First-principles data

compound, symmetry, functional, result
MnN₄H₈Cl₂, C2/m, r²SCAN+rVV10, theoretical least direct gap 3.00 eV
Na2TeO3, P21/c, HSE06, theoretical least direct gap 4.60 eV; density 4.19 g/cm³; energy above competing phases -61 meV/atom
C₇H₅Br₂NO₂, P1̄, HSE06, theoretical least direct gap 3.72 eV; theoretical band gap with spin-orbit coupling 3.65 eV
C₄₀H₂₄CuN₆O₆, P1̄, r²SCAN+rVV10, theoretical least direct gap 1.73 eV